DFT results

At the r2SCAN meta-GGA level, orthorhombic Ni$_{5}$Si (No. 65) shows a unit cell volume of 125.4 Å³, a number of atoms in the cell of 12 and a volume per atom of 10.45 Å³.

According to PET-OMAD-S (machine-learned potential), cubic TiRuAgAl (No. 216) has a volume of the conventional unit cell (16 atoms) of 235.3 Å³.